First-principles data

According to DFT-r2SCAN, a-Co69B16Fe15 (remark: a learned potential made the glass; this method failed its lab check) has a vibrational thermal conductivity at 300 K of 0.96 W/(m K).